- sodium bismuth disulfide (space group R-3m): r²SCAN+rVV10 total magnetic moment per atom 0.00 μB/atom
- In4Se3S (space group R3m), at 0.5 GPa: PET-MAD-S 1.6+D3(BJ) (machine-learned potential) softest optical mode frequency at q = 0 (negative if unstable) 21.31 cm⁻¹
- BaCa2V2O8 (space group R-3), conduction electrons: HSE06+SOC (remark: The electrons are so heavy that they may hop rather than move in bands, which the calculation assumes) Seebeck coefficient at 600 K and a carrier concentration of 1e+18 cm⁻³ -823 uV/K, Seebeck coefficient at 600 K and a carrier concentration of 1e+19 cm⁻³ -624 uV/K, Seebeck coefficient at 600 K and a carrier concentration of 1e+20 cm⁻³ -426 uV/K, Seebeck coefficient at 600 K and a carrier concentration of 1e+21 cm⁻³ -227 uV/K
- Co2O3F (space group Cmce): r²SCAN+U shifted to the HSE06 gap refractive index in the long-wavelength limit 3.25, ε_inf 10.5, refractive index at 589 nm 3.97, optical birefringence (λ → ∞) 1.163, optical birefringence at 589 nm 0.125, direct-transition absorption onset at α = 1 × 10⁴ cm⁻¹ 1.53 eV